Calculated properties

## Cd2B2O5 in P-1, Be on B's site, site 2i at 0.32 0.87 0.18
r²SCAN with HSE06 band edges results
no. of unpaired e⁻ (charge +1): 0.00
no. of unpaired e⁻ (charge 0): 1
no. of unpaired e⁻ (charge -1): 0.00

## Mg2CdZnO4 in P3m1, (11-20) surface, 5.0 Å film
HSEsol results
calculated band gap Eg: 3.06 eV